formula; space group; theory; remark; magnetic moment [μB per formula unit]
Y2PbTe; I41/amd, #141; r2SCAN+rVV10; -; 0.00
magnesium germanium nitride; I-42d, #122; r2SCAN; -; 0.00
MnCdSb2S2; Pm, #6; SCAN; another spin order may be lower; 2.84
Tl2YNpCl8; P2/m, #10; r2SCAN+rVV10; -; 4.00
Cs2MnCl4F2; I4/mmm, #139; r2SCAN+U+rVV10; -; 0.00
Ce2Rh3Be; R-3m, #166; r2SCAN; -; 1.14
protactinium pentachloride; C2/c, #15; rev-vdW-DF2; -; 0.00
AgBr2; P-1; HSEsol; -; 0.00
Ti2FeCoSi; Cm, #8; r2SCAN; -; 1.19
MgAuIn; P42/mmc, #131; r2SCAN; -; 0.00
indium(I) bromide; Cmcm, #63; vdW-DF-cx; -; 0.00
Na2Au9Zn8; R-3m, #166; r2SCAN; -; 0.00
ScInGaCrO6; R3, #146; WC; another spin order may be lower; 3.0
MgGa2O4; R-3; HSE06; -; 0.00
Ba4PtP2; I-42d, #122; r2SCAN+rVV10; -; 0.00
V2NH; I41/amd, #141; r2SCAN; -; 0.00
TmBS3; P63/m; HSE06; 4f moments left out; 0.00
V6CuAu; Pm-3, #200; optB88-vdW; "doubtful; another spin order may be lower"; 1.70
Sr2NbO4; I4/mmm, #139; r2SCAN; -; 0.00
NaMnF4; P21/c; r2SCAN+U; -; 4.00
K3Cu5Se5; C2221, #20; r2SCAN+rVV10; -; 0.00
Lu2GaGe2; P4/mbm, #127; r2SCAN; -; 0.00
LiCoAlH5; P4/nmm, #129; r2SCAN; -; 0.00
RbDy2AlO5; P21/c, #14; r2SCAN; 4f moments left out; 0.00